We ran self-consistent phonons (a learned potential corrected by r2SCAN+rVV10, on DFT's structure as the potential relaxed it when warm) on ordered CsTe$_{0.5}$S$_{1.5}$ in P2$_{1}$/c (temperature: 300) and found that its anharmonicity score at 300 K for classical nuclei from SCPH with an r²SCAN-corrected ML potential is 0.34.